When Zn$_3$Cu$_4$Mg$_2$ in C2/m is calculated with r2SCAN, the width of the hyperbolic region is 0.00 eV and the average interband ε₂ between 800 and 2500 nm is 21. We ran r2SCAN+SOC on electrons as charge carriers in Nb$_2$MgO$_4$ in Pbcm and found that its maximum PF/τ at 300 K is 19 ×10¹⁰ W/(m K² s), its maximum PF/τ at 600 K is 38 ×10¹⁰ W/(m K² s) and its maximum PF/τ at 900 K is 52 ×10¹⁰ W/(m K² s). When Sr$_6$CuC$_2$N$_7$ in P2$_1$/c is calculated with r2SCAN+SOC (remark: The undoped crystal's own electrons and holes change the coefficient by 10 μV/K or more up to 10¹⁸ per cm³ at 900 K, and the second set's often at heavier doping and lower temperature too. Those values hang on the gap, and on giving electrons and holes the same relaxation time. r2SCAN usually makes a gap too narrow. HSE06 gives these bands a gap of 2.31 eV; The holes are so heavy that they may hop rather than move in bands, which the calculation assumes), the ratio of electrical conductivity to relaxation time along the highest-conductivity axis at 900 K without doping is 0.0026 ×10¹⁸ per Ω m s, the electrical conductivity divided by relaxation time (undoped, second-best conducting axis, 900 K) is 0.0014 ×10¹⁸ per Ω m s and the undoped electrical conductivity over relaxation time along the third principal axis at 900 K is 0.00029 ×10¹⁸ per Ω m s. We ran r2SCAN on Ru-99 Moessbauer spectrometry of AlRu$_5$Sc$_2$B$_2$ in P4/mbm and found that its average isomer shift relative to Ru metal is -0.21 mm/s. As measured, CaThP2O8 (P21) has a density of 5.26 g/cm³ (brabantite, calculated from X-ray cell, unheated). When CaThP$_2$O$_8$ in P2$_1$ is calculated with r2SCAN, the mass density is 5.28 g cm⁻³, the energy above the convex hull of competing phases is 17 meV per atom and the E$_{coh}$ is 6.33 eV atom⁻¹. When the Cl$_\text{O}$ defect in C-type Y$_2$O$_3$ is calculated with PBE0, the (+/0) CTL above the VBM is 5.28 eV and the (0/-) CTL above the VBM is 5.55 eV. When a (10$\bar{1}$1)-oriented surface of Y$_8$SiAs$_4$S$_3$ in R$\bar{3}$m (terminated by half a plane of As$_2$S$_2$ over 4 Y) is calculated with r2SCAN, the vacuum work function is 4.66 eV. We ran r2SCAN on Zn$_3$Mg$_6$Sr$_2$ in P$\bar{6}$2m and found that its 11 component of the elastic stiffness tensor in Voigt notation is 42.3 GPa, its 12 component of the elastic stiffness tensor in Voigt notation is 27.0 GPa, its 13 component of the elastic stiffness tensor in Voigt notation is 33.0 GPa, its 33 component of the elastic stiffness tensor in Voigt notation is 36.1 GPa and its 44 component of the elastic stiffness tensor in Voigt notation is 19.1 GPa.